Simulation summary

Crystal	Space group	System	Method	Median mean free path of heat-carrying phonons [nm]	Median v_g of heat-carrying phonons [km/s]	Median relaxation time τ of the heat carriers [ps]
MgGa₂I₈	C2/m, #12	at T = 300 K	r2SCAN+rVV10	8.7	1.2	6.7
PbGaO(BO₃)	Pnma, #62	at T = 600 K	r2SCAN	14	2.1	6.7
mitrofanovite Pt₃Te₄	-	at T = 600 K	r2SCAN+rVV10	25	1.7	12
diamond cubic Si	Fd-3m, #227	at T = 600 K	r2SCAN	140	4.8	26